DFT results

Crystal, Space group, Case, Method, Result
MgCdSi2P4, I-4, -, PET-OMat-S (machine-learned potential), volume 21 Å³ per atom
SrPd2CdAl, "I-4m2, No. 119", -, hybrid DFT (HSE06), theoretical band gap 0.0 eV
F-43m AlP(111)A on R-3m Ca2AsI(0001), -, -, r2SCAN+rVV10 with HSE06 band edges, valence band offset of the film with respect to the substrate -1.04 eV; conduction band offset of the film with respect to the substrate -0.88 eV
BaSrLi4, Immm, -, r2SCAN+rVV10, volume 36 Å³ per atom
Li2Mn(CO3)(PO4), "P21/m, No. 11", -, r2SCAN+U, per-atom electron population of the occupied Mn(3d) states 4.9; barycentre of the filled part of the Mn 3d band referenced to the valence band edge E_v -3.80 eV; per-atom electron population of the occupied C(2p) states 1.4; barycentre of the filled part of the C 2p band referenced to the valence band edge E_v -6.48 eV; per-atom electron population of the occupied P(3p) states 1.0; barycentre of the filled part of the P 3p band referenced to the valence band edge E_v -6.14 eV
HfMn4In, "F-43m, No. 216", -, DFT (r2SCAN), magnitude of the spin contribution to the manganese magnetic moment in the presence of SOC 3.26 μB
La2Pd4In5, "Fmmm, No. 69", -, DFT (r2SCAN), plasma energy 3.51 eV; root-mean-square Fermi velocity 5.50 ×10⁵ m/s; ρλ 23.2 ×10⁻¹⁶ Ω m²; smallest principal plasma frequency 2.63 eV; largest principal plasma frequency 3.97 eV; resistivity scaling figure of merit ρλ for the best axis 19.1 ×10⁻¹⁶ Ω m²
La3PbC, "R-3m, No. 166", "bismuth substitutional on lead, 1 in every 7 substituted", DFT (r2SCAN), lattice parameter a 7.408 angstrom; c lattice constant 9.073 angstrom; average bond length at the dopant site (12 nearest neighbors) 3.722 angstrom; relative change in volume per atom -0.121 %
PtGeS3, "C2/m, No. 12", -, hybrid DFT (HSE06), theoretical band gap 2.0 eV
K2Cu3RuF12, "C2, No. 5", -, hybrid DFT (HSE06), theoretical band gap 2.5 eV
CePd2GaSi, "P4/nmm, No. 129", -, DFT (r2SCAN), bulk modulus B 117 GPa
RbLi6TaO6, "R-3m, No. 166", -, DFT (r2SCAN), electric field gradient (EFG) V_zz at rubidium nuclei -4.48 ×10²¹ V/m²; Rb-site field-gradient asymmetry parameter 0.00; Rb NQCC (absolute value) 14.5 MHz; maximum rubidium nuclear quadrupole resonance (NQR) frequency 7.23 MHz; electric field gradient (EFG) V_zz at lithium nuclei 0.24 ×10²¹ V/m²; Li-site field-gradient asymmetry parameter 0.28